Simulation summary

1. SrCa₃S₄ (strontium calcium sulfide) (space group #65), calculated at 600 K: r2SCAN phonon frequency below which 50% of the heat is carried for a grain size of 100 nm 95 cm-1, phonon frequency below which 90% of the heat is carried for a grain size of 100 nm 195 cm-1
2. BaCu2S2 (space group I41/amd): r2SCAN shifted to the HSE06 gap no(589 nm) 2.39, refractive index nc at 589 nm 2.40
3. SrCa5Au6 (space group Cmmm): r2SCAN plasma frequency 5.91 eV, Fermi velocity vF (rms) 7.01 ×10⁵ m/s, ρ·λ 10.7 ×10⁻¹⁶ Ω m², lowest free-carrier plasma energy 5.80 eV, max. plasma freq. 6.01 eV, product of resistivity and electron mean free path along the most favourable axis 10.6 ×10⁻¹⁶ Ω m²
4. cubic perovskite strontium metasilicate, P substituting for Si (PSi): r2SCAN with HSE06 band edges emission bandwidth at 300 K for hole capture by a center of charge -1 0.89 eV